compound	space group	system	functional	cubic anharmonic force as a percentage of the harmonic force at classical thermal displacements	percentage contribution of four-phonon processes to the scattering of heat-carrying phonons	coherences' conductivity κ_C as a percentage of total lattice thermal conductivity
SnTiO4	I-4m2	at T = 300 K	r2SCAN	13	9	4